1. LaCuAu3 in Cmcm: DFT (r2SCAN) E_above_hull 100 meV atom⁻¹, energy of cohesion 4.14 eV atom⁻¹, DOS(EF) 0.38 per eV per atom, Sommerfeld constant without mass enhancement 4.50 mJ/(mol K²), crystallographic density Dx 12.57 g/cc, E_form (SOC) -0.526 eV atom⁻¹
2. U4CoGa12 in Im-3m: DFT (r2SCAN) E_above_hull 0.0 meV atom⁻¹, energy of cohesion 3.98 eV atom⁻¹, DOS(EF) 0.27 per eV per atom, Sommerfeld constant without mass enhancement 10.7 mJ/(mol K²), crystallographic density Dx 9.81 g/cc, E_form (SOC) -0.407 eV atom⁻¹
3. Zr3PdPt2ZnAl2 in Amm2: DFT (r2SCAN) E_above_hull 0.0 meV atom⁻¹, energy of cohesion 5.55 eV atom⁻¹, DOS(EF) 0.51 per eV per atom, Sommerfeld constant without mass enhancement 10.80 mJ/(mol K²), crystallographic density Dx 9.34 g/cc, E_form (SOC) -0.973 eV atom⁻¹
4. Mn3B in Cmcm: DFT (r2SCAN) E_above_hull 18 meV atom⁻¹, energy of cohesion 4.19 eV atom⁻¹, DOS(EF) 0.23 per eV per atom, Sommerfeld constant without mass enhancement 2.16 mJ/(mol K²), crystallographic density Dx 6.77 g/cc
5. Sc4RhPd2Ga in R-3m: DFT (r2SCAN) E_above_hull 11 meV atom⁻¹, energy of cohesion 4.96 eV atom⁻¹, DOS(EF) 0.41 per eV per atom, Sommerfeld constant without mass enhancement 7.68 mJ/(mol K²), crystallographic density Dx 6.59 g/cc
6. CaC in P4/mmm: DFT (r2SCAN) E_above_hull 130 meV atom⁻¹, energy of cohesion 4.95 eV atom⁻¹, DOS(EF) 0.39 per eV per atom, Sommerfeld constant without mass enhancement 1.84 mJ/(mol K²), crystallographic density Dx 2.00 g/cc
7. V2Ru3Ir3 in Pm: DFT (r2SCAN) E_above_hull 3 meV atom⁻¹, energy of cohesion 6.57 eV atom⁻¹, DOS(EF) 0.89 per eV per atom, Sommerfeld constant without mass enhancement 16.80 mJ/(mol K²), crystallographic density Dx 14.99 g/cc, E_form (SOC) -0.376 eV atom⁻¹
8. EuYb2SbBr3 in P4/mmm: r²SCAN+rVV10 E_above_hull 57 meV atom⁻¹, energy of cohesion 3.86 eV atom⁻¹, DOS(EF) 0.09 per eV per atom, Sommerfeld constant without mass enhancement 1.54 mJ/(mol K²), crystallographic density Dx 6.34 g/cc, E_form (SOC) -1.818 eV atom⁻¹